First-principles data

* Nb5N6 [P63/mcm]: PBEsol D_calc 7.60 g/cm^3, electronic density of states at the Fermi level N(E_F) 0.41 per eV per atom
* a-SnO2–Ga2O3–HfO2 (60 mol% SnO2, 17.6 mol% Ga2O3, 22.4 mol% HfO2): r2SCAN+rVV10 (remark: a learned potential made the glass) material density 6.80 g/cm^3